Calculated properties

## isokite (CaMg(PO₄)F)
r²SCAN results
Ca phonon band center: 197 cm-1
Mg phonon band center: 347 cm-1
P phonon band center: 643 cm-1
O phonon band center: 505 cm-1
F phonon band center: 350 cm-1

## BaMnGe (space group P4/nmm, #129)
r²SCAN results
Ba phonon band center: 83 cm-1
Mn phonon band center: 150 cm-1
Ge phonon band center: 137 cm-1

## CsMnI₃ (space group P6₃/mmc, #194)
r²SCAN+U+rVV10 results
Cs phonon band center: 40 cm-1
Mn phonon band center: 125 cm-1
I phonon band center: 70 cm-1

## MnTiVSe₄ (space group Cm, #8)
r²SCAN results
Mn phonon band center: 135 cm-1
Ti phonon band center: 207 cm-1
V phonon band center: 198 cm-1
Se phonon band center: 152 cm-1

## lepidocrocite (FeO(OH)) (space group Cmc2₁, #36)
r²SCAN+U+rVV10 results
Fe phonon band center: 248 cm-1
O phonon band center: 441 cm-1
H phonon band center: 1622 cm-1

## CH₃CsN₂O (space group P2₁2₁2₁, #19)
r²SCAN+rVV10 results
Cs phonon band center: 61 cm-1
C phonon band center: 967 cm-1
O phonon band center: 462 cm-1
N phonon band center: 591 cm-1
H phonon band center: 1735 cm-1

## Y₂Cr₂C₃ (space group C2/m, #12)
r²SCAN results
Y phonon band center: 166 cm-1
Cr phonon band center: 294 cm-1
C phonon band center: 493 cm-1

## chalcopyrite LiInSe2 (space group I-42d)
r²SCAN+rVV10 results
Li phonon band center: 331 cm-1
In phonon band center: 126 cm-1
Se phonon band center: 137 cm-1

## MgRu2O8 (space group P1)
r²SCAN+rVV10 results
phonon band center: 376 cm-1
Debye temperature from the first moment of the phonon density of states: 721 K
largest gap in the vibrational density of states (VDOS): 318 cm-1
E_ZPE: 69.9 meV atom⁻¹
specific heat capacity at constant volume cV (T = 298 K): 0.575 J/g·K

## Zr₅NiSb₃ (space group P6₃/mcm, #193)
r²SCAN results
Zr phonon band center: 157 cm-1
Ni phonon band center: 145 cm-1
Sb phonon band center: 137 cm-1

## Tl2O (space group R-3m)
r²SCAN+rVV10 results
Tl phonon band center: 64 cm-1
O phonon band center: 221 cm-1